Formula & Space group & Functional & Cell volume V (hexagonal axes) [Å³] & Number of atoms in the cell \\
\hline
rhombohedral TlLuS2 & R-3m & hybrid DFT (HSE06) & 306.1 & 12 \\